DFT results

formula  symmetry  functional  remark  result
TeO3  C2/m  PET-MAD-S 1.6+D3(BJ) (machine-learned potential)  -  unit cell volume 221.8 Å³; number of formula units Z 4
TaW  P4/nmm  EAM (force field)  -  cell volume 67.07 Å³; number of formula units Z 2
NaLiCrO4  Cmcm  DFT (r2SCAN)  -  conventional cell volume (Z = 4) 336.6 Å³
3R graphite (C)  -  r²SCAN+rVV10  -  volume of the conventional unit cell (hexagonal axes) 52.36 Å³; number of atoms in the cell 6
Mg3Au15Zn7In3  R3  DFT (r2SCAN)  -  cell volume (hexagonal axes, Z = 3) 1439 Å³
BaCu2TiS4  P3121  r²SCAN+rVV10  -  unit cell volume (Z = 3) 519.1 Å³
Cu3Au-type HfRh3  -  BEEF-vdW  -  unit-cell volume 62.12 Å³; number of formula units Z 1
ordered Al0.2Sc0.8N  I4/mmm  PET-OMat-S (machine-learned potential)  -  unit cell volume 220.6 Å³; number of atoms in the cell 20
Ga3AsTe2Se  Cm  r²SCAN+rVV10  -  cell volume (Z = 2) 379.4 Å³
RbBa2P5O15  Pc  DFT (r2SCAN)  -  unit-cell volume (46 atoms) 696.9 Å³
La7Ni4B9  C2/m  DFT-PBE  -  unit cell volume 752.8 Å³; number of formula units Z 2
EuGe2-type BaSi2  -  PET-OMAD-S (machine-learned potential)  -  volume of the conventional unit cell (Z = 1) 73.73 Å³
ThCN  C2/m  SevenNet-l3i5 (machine-learned potential)  -  unit cell volume (Z = 4) 204.3 Å³
YIn2CrS6  R3  DFT (r2SCAN)  -  cell volume (hexagonal axes, 30 atoms) 651.3 Å³
AlN  P63/mmc  DFT (LDA)  -  unit cell volume (4 atoms) 55.99 Å³
RbEuF3  Pnma  DFT-PBE  -  unit cell volume (Z = 4) 423.0 Å³
Cs2ZnSn3Se8  P212121  RPBE  it relaxed far from the starting structure  unit-cell volume (56 atoms) 2368 Å³
TiCo6Ge6  P6/mmm  DFT (r2SCAN)  -  conventional cell volume (13 atoms) 163.7 Å³
B2 NiAl  -  hybrid DFT (HSE06)  -  unit cell volume 23.49 Å³; number of formula units Z 1
SrPd5  P6/mmm  DFT (r2SCAN)  -  volume of the unit cell (Z = 1) 111.3 Å³
InGaO3  Cm  SevenNet-l3i5 (machine-learned potential)  -  cell volume V (20 atoms) 249.6 Å³
orthorhombic CuFe2S3  -  B3LYP  -  unit cell volume (Z = 4) 482.2 Å³
garnet-type Co3Al2Si3O12  -  rVV10  -  cell volume (160 atoms) 1554 Å³
Cu3InS6  Cmmm  MACE-MPA-0 (machine-learned potential)  doubtful: it relaxed to a cell whose proportions differ from the given one's by over 8%  unit cell volume 373.6 Å³; number of formula units Z 2
Rh3Cu3Ni2  Amm2  DFT (r2SCAN)  doubtful  unit cell volume (Z = 2) 197.6 Å³
Cs2CaTe2  Ibam  DFT (r2SCAN)  -  unit cell volume 1014 Å³; number of atoms in the cell 20
Cu3BS4  I-42m  MACE-MPA-0 (machine-learned potential)  -  volume of the conventional unit cell 256.8 Å³; number of atoms in the cell 16
CaPbPBr  Pmm2  DFT (r2SCAN)  -  unit-cell volume (Z = 1) 155.1 Å³
LiCoS2  P-3m1  DFT (r2SCAN)  -  unit cell volume (Z = 1) 56.72 Å³; volume per atom 14.18 Å³
Ga4P2SbAs  I-4  DFT-PBEsol  -  conventional cell volume 361.7 Å³; number of atoms in the cell 16
SnGeSiO6  P312  r²SCAN+D3(BJ)-ATM  -  volume of the unit cell 85.92 Å³; number of formula units Z 1
Sc3As2  P4/mbm  DFT-PBE  -  volume of the conventional unit cell (10 atoms) 198.6 Å³